First-principles data

theta-Al2O3, O monovacancy, lattice site 4i, frac. coords [0.16, 0, 0.61]
functional: r2SCAN with HSE06 band edges
remark: further charges may be stable
zero phonon line (hole capture at charge 0): 3.41 eV
relaxation energy (hole capture at charge 0): 1.64 eV
mean phonon energy (hole capture at charge 0): 67 meV
lower bound on the Huang Rhys factor (hole capture at charge 0): 24.4
classical barrier to nonradiative capture (hole capture at charge 0): 0.48 eV
emission peak if radiative (hole capture at charge 0): 1.77 eV

ordered In0.5Ga1.5O3 in P-1, No. 2, Fe-on-Ga substitution, lattice site 2i, frac. coords [0.42, 0.69, 0.82]
functional: r2SCAN with HSE06 band edges
zero phonon line (electron capture at charge +1): 2.48 eV
relaxation energy (electron capture at charge +1): 0.95 eV
mean phonon energy (electron capture at charge +1): 77 meV
lower bound on the Huang Rhys factor (electron capture at charge +1): 12.4
emission peak if radiative (electron capture at charge +1): 1.53 eV

VGaO4 in Cmcm, No. 63, Si-on-Ga substitution
functional: r2SCAN with HSE06 band edges
remark: further charges may be stable
zero phonon line (hole capture at charge 0): 3.84 eV
mean phonon energy (hole capture at charge 0): 97 meV
emission peak if radiative (hole capture at charge 0): 3.23 eV

InNbO4 in P2/c, In on Nb's site
functional: r2SCAN with HSE06 band edges
remark: further charges may be stable
zero phonon line (electron capture at charge -1): 3.17 eV
relaxation energy (electron capture at charge -1): 0.98 eV
mean phonon energy (electron capture at charge -1): 50 meV
lower bound on the Huang Rhys factor (electron capture at charge -1): 19.6
classical barrier to nonradiative capture (electron capture at charge -1): 1.23 eV
emission peak if radiative (electron capture at charge -1): 2.19 eV

Li2GeF6 in P42/mnm, No. 136, interstitial F
functional: r2SCAN with HSE06 band edges
zero phonon line (electron capture at charge 0): 5.44 eV
relaxation energy (electron capture at charge 0): 3.01 eV
mean phonon energy (electron capture at charge 0): 61 meV
lower bound on the Huang Rhys factor (electron capture at charge 0): 49.3
classical barrier to nonradiative capture (electron capture at charge 0): 0.49 eV
emission peak if radiative (electron capture at charge 0): 2.43 eV

SrSnV2O8 in C2/c, Sr vacancy
functional: r2SCAN with HSE06 band edges
remark: further charges may be stable
zero phonon line (electron capture at charge -1): 3.23 eV
relaxation energy (electron capture at charge -1): 0.83 eV
mean phonon energy (electron capture at charge -1): 79 meV
lower bound on the Huang Rhys factor (electron capture at charge -1): 10.5
classical barrier to nonradiative capture (electron capture at charge -1): 1.73 eV
emission peak if radiative (electron capture at charge -1): 2.40 eV

3C-SiC in F-43m, No. 216, Sc-on-Si substitution
functional: HSE06
remark: further charges may be stable
zero phonon line (electron capture at charge 0): 1.64 eV
relaxation energy (electron capture at charge 0): 0.51 eV
mean phonon energy (electron capture at charge 0): 77 meV
lower bound on the Huang Rhys factor (electron capture at charge 0): 6.7
classical barrier to nonradiative capture (electron capture at charge 0): 0.62 eV
emission peak if radiative (electron capture at charge 0): 1.13 eV

Ruddlesden-Popper HfSr2O4, F-on-O substitution, Wyckoff 4e, x = 0, y = 0, z = 0.16
functional: r2SCAN with HSE06 band edges
remark: The perfect crystal gains by a distortion that a defect or a carrier set off in another calculation, so it is probably unstable at 0 K, and these numbers are for the undistorted form
zero phonon line (hole capture at charge -1): 4.44 eV
relaxation energy (hole capture at charge -1): 1.04 eV
mean phonon energy (hole capture at charge -1): 42 meV
lower bound on the Huang Rhys factor (hole capture at charge -1): 24.6
emission peak if radiative (hole capture at charge -1): 3.40 eV

CsOH·2H2O in Pca21, No. 29, Pr-on-Cs substitution, site at 0.08 0.06 0, multiplicity 4, Wyckoff letter a
functional: r2SCAN with HSE06 band edges
remark: further charges may be stable
zero phonon line (hole capture at charge 0): 5.32 eV
relaxation energy (hole capture at charge 0): 0.89 eV
mean phonon energy (hole capture at charge 0): 145 meV
classical barrier to nonradiative capture (hole capture at charge 0): 5.53 eV
emission peak if radiative (hole capture at charge 0): 4.43 eV

CaV2O6 in C2/m, Mo on V's site
functional: r2SCAN with HSE06 band edges
zero phonon line (hole capture at charge 0): 3.32 eV
relaxation energy (hole capture at charge 0): 0.48 eV
mean phonon energy (hole capture at charge 0): 92 meV
lower bound on the Huang Rhys factor (hole capture at charge 0): 5.2
classical barrier to nonradiative capture (hole capture at charge 0): 4.22 eV
emission peak if radiative (hole capture at charge 0): 2.84 eV

Al2TeSe2 in I41md, No. 109, interstitial Se
functional: r2SCAN+rVV10 with HSE06 band edges
zero phonon line (electron capture at charge -1): 0.69 eV
relaxation energy (electron capture at charge -1): 0.47 eV
mean phonon energy (electron capture at charge -1): 23 meV
lower bound on the Huang Rhys factor (electron capture at charge -1): 20.0
classical barrier to nonradiative capture (electron capture at charge -1): 0.03 eV

defect chalcopyrite Al2HgSe4 in I-4, No. 82, Mn-on-Al substitution, Wyck. 2c, x/a = 0, y/b = 0.5, z/c = 0.25
functional: r2SCAN with HSE06 band edges
remark: further charges may be stable
zero phonon line (electron capture at charge 0): 1.47 eV
relaxation energy (electron capture at charge 0): 0.28 eV
mean phonon energy (electron capture at charge 0): 28 meV
emission peak if radiative (electron capture at charge 0): 1.18 eV

CuYSe2 in C2/m, No. 12, interstitial Y
functional: r2SCAN with HSE06 band edges
remark: further charges may be stable
zero phonon line (electron capture at charge +3): 1.15 eV
relaxation energy (electron capture at charge +3): 0.25 eV
mean phonon energy (electron capture at charge +3): 16 meV
classical barrier to nonradiative capture (electron capture at charge +3): 0.82 eV
emission peak if radiative (electron capture at charge +3): 0.90 eV
emission width at 300 K (electron capture at charge +3): 0.27 eV

half-Heusler VRuSb in F-43m, V vacancy
functional: r2SCAN with HSE06 band edges
zero phonon line (hole capture at charge -3): 0.60 eV
relaxation energy (hole capture at charge -3): 0.14 eV
mean phonon energy (hole capture at charge -3): 18 meV
lower bound on the Huang Rhys factor (hole capture at charge -3): 7.8
classical barrier to nonradiative capture (hole capture at charge -3): 0.38 eV
emission peak if radiative (hole capture at charge -3): 0.46 eV

AlLiK2P2 in Ibam, No. 72, C-on-P substitution
functional: r2SCAN with HSE06 band edges
zero phonon line (electron capture at charge 0): 1.53 eV
relaxation energy (electron capture at charge 0): 0.33 eV
mean phonon energy (electron capture at charge 0): 45 meV
emission peak if radiative (electron capture at charge 0): 1.20 eV

WCaBa2O6 in I4/m, No. 87, O monovacancy, Wyckoff 4e, x = 0, y = 0, z = 0.27
functional: r2SCAN with HSE06 band edges
remark: further charges may be stable
zero phonon line (hole capture at charge +1): 3.47 eV
relaxation energy (hole capture at charge +1): 0.89 eV
mean phonon energy (hole capture at charge +1): 84 meV
lower bound on the Huang Rhys factor (hole capture at charge +1): 10.7
classical barrier to nonradiative capture (hole capture at charge +1): 1.86 eV
emission peak if radiative (hole capture at charge +1): 2.58 eV

ordered Cd0.5Zn0.5Se in P3m1, No. 156, interstitial Se
functional: r2SCAN+rVV10 with HSE06 band edges
zero phonon line (electron capture at charge +1): 1.57 eV
relaxation energy (electron capture at charge +1): 0.30 eV
mean phonon energy (electron capture at charge +1): 19 meV
lower bound on the Huang Rhys factor (electron capture at charge +1): 15.5
classical barrier to nonradiative capture (electron capture at charge +1): 1.35 eV
emission peak if radiative (electron capture at charge +1): 1.27 eV

MgZnSeS in R3m, Zn vacancy
functional: r2SCAN with HSE06 band edges
remark: further charges may be stable
zero phonon line (electron capture at charge -1): 1.49 eV
relaxation energy (electron capture at charge -1): 0.44 eV
mean phonon energy (electron capture at charge -1): 24 meV
lower bound on the Huang Rhys factor (electron capture at charge -1): 18.6
classical barrier to nonradiative capture (electron capture at charge -1): 0.61 eV
emission peak if radiative (electron capture at charge -1): 1.04 eV

hexagonal Mg3BN3, Mg monovacancy, crystallographic site 4f, x/a = 1/3, y/b = 2/3, z/c = 0.12
functional: r2SCAN with HSE06 band edges
zero phonon line (hole capture at charge -2): 1.69 eV
relaxation energy (hole capture at charge -2): 0.51 eV
mean phonon energy (hole capture at charge -2): 59 meV
lower bound on the Huang Rhys factor (hole capture at charge -2): 8.6
classical barrier to nonradiative capture (hole capture at charge -2): 0.69 eV
emission peak if radiative (hole capture at charge -2): 1.18 eV

Ba2DySbO6 in Fm-3m, W on Sb's site
functional: r2SCAN with HSE06 band edges
remark: further charges may be stable
zero phonon line (hole capture at charge 0): 3.97 eV
relaxation energy (hole capture at charge 0): 0.97 eV
mean phonon energy (hole capture at charge 0): 85 meV
lower bound on the Huang Rhys factor (hole capture at charge 0): 11.4
classical barrier to nonradiative capture (hole capture at charge 0): 2.30 eV
emission peak if radiative (hole capture at charge 0): 2.99 eV

Si2ON2 in Cmc21, No. 36, W-on-Si substitution
functional: r2SCAN with HSE06 band edges
zero phonon line (electron capture at charge +1): 3.51 eV
relaxation energy (electron capture at charge +1): 0.90 eV
mean phonon energy (electron capture at charge +1): 108 meV
lower bound on the Huang Rhys factor (electron capture at charge +1): 8.3
classical barrier to nonradiative capture (electron capture at charge +1): 1.88 eV
emission peak if radiative (electron capture at charge +1): 2.61 eV

ordered Mg0.5Cd0.5Te0.5Se0.5 in R3m, No. 160, Co-on-Mg substitution
functional: r2SCAN+rVV10 with HSE06 band edges
zero phonon line (hole capture at charge -1): 1.45 eV
relaxation energy (hole capture at charge -1): 0.19 eV
mean phonon energy (hole capture at charge -1): 22 meV
lower bound on the Huang Rhys factor (hole capture at charge -1): 8.7
classical barrier to nonradiative capture (hole capture at charge -1): 2.02 eV
emission peak if radiative (hole capture at charge -1): 1.25 eV

K2NiF4-type Ca2SiO4 in I4/mmm, No. 139, N-on-O substitution, Wyck. 4c, x/a = 0, y/b = 0.5, z/c = 0
functional: r2SCAN with HSE06 band edges
zero phonon line (electron capture at charge 0): 3.84 eV

Te4O9 in R-3, No. 148, Te monovacancy, frac. coords [0.02, 0.28, 0.58], Wyckoff symbol 18f
functional: r2SCAN+rVV10 with HSE06 band edges
remark: further charges may be stable
zero phonon line (hole capture at charge -4): 2.01 eV
relaxation energy (hole capture at charge -4): 0.60 eV
mean phonon energy (hole capture at charge -4): 34 meV
lower bound on the Huang Rhys factor (hole capture at charge -4): 17.8
classical barrier to nonradiative capture (hole capture at charge -4): 0.83 eV
emission peak if radiative (hole capture at charge -4): 1.41 eV